DFT results

Within HSE12s, As_Pb (9-fold site) in Sr5Pb3F in Fmmm (site fraction 1/12) is found to have an electronic DOS in a window of about ±0.4 eV centered on the Fermi energy of 0.448 states/eV per atom. Within r2SCAN+rVV10, FePt9Ga2 in P4/mmm (remark: not the ground state) is found to have an electronic DOS in a window of about ±0.4 eV centered on the Fermi energy of 0.594 states/eV per atom, an electron spin polarization in an energy window around E_F of 5.61 % and a highest spin magnetic moment among all atomic sites of 3.650 Bohr magnetons.